Computed values

When orthorhombic intermetallic LaNiZn₃ (Cmcm, #63) is calculated with r2SCAN meta-GGA, the hyperbolic window width is 0.00 eV and the mean ε2 over 800–2500 nm (interband only, no Drude term) is 47.

We ran r2SCAN meta-GGA on monoclinic intermetallic ScZrAg (C2/m, #12) and found that its hyperbolic window width is 0.00 eV and its mean ε2 over 800–2500 nm (interband only, no Drude term) is 43.